Within DFT (LDA), cubic intermetallic Mo₃Cd (Pm3̄n, no. 223) (remark: doubtful: the average over energy may be far from the value at the Fermi level itself, and can even change the other way) is found to have a density of states within about 0.4 eV of the Fermi level of 0.652 states/eV per atom. Within DFT-r2SCAN, the (110) surface plane of tetragonal niobium palladium phosphide (Nb₅Pd₄P₄) (I4/m, no. 87) (NbP-terminated, with Pd beneath and, on the other side, Pd-terminated, with Pd beneath) is found to have a mean surface energy of 1.58 J/m² and a mean tensile surface stress averaged over directions of 1.9 N/m. Within DFT-r2SCAN, VMn6Al5 (Immm) is found to have a log moment slope with log volume of 1.05 and a hydrostatic bulk modulus of 90.4 GPa. Within PBEsol+DMFT, B2 NiAl (Pm-3m) is found to have a largest lasting moment of a d shell in the paramagnet of 0.039 μB and a largest instantaneous moment of a d shell of 0.929 μB.